Task: estimate the dielectric-dependent PBE0 result for GaN covered by Lu<sub>0.9</sub>Hf<sub>0.1</sub>O<sub>1.55</sub> (remark: a learned potential made the glass).
Answer: calculated insulator gap 5.819 eV

Task: estimate the dielectric-dependent PBE0 result for GaN covered by Zn<sub>0.9</sub>Hf<sub>0.1</sub>O<sub>0.67</sub>N<sub>0.29</sub> (remark: a learned potential made the glass).
Answer: calculated insulator gap 2.448 eV

Task: estimate the dielectric-dependent PBE0 result for GaN covered by Ge<sub>0.9</sub>Si<sub>0.1</sub>O<sub>1.71</sub>N<sub>0.19</sub> (remark: a learned potential made the glass).
Answer: calculated insulator gap 6.13 eV